| formula | space group | theory | lattice thermal conductivity at 300 K by Slack's formula [W/(m K)] |
|---|---|---|---|
| Li3Mg5Ti14Si2O32 | P1 | Slack's formula on r2SCAN+U's elastic constants | 3.1 |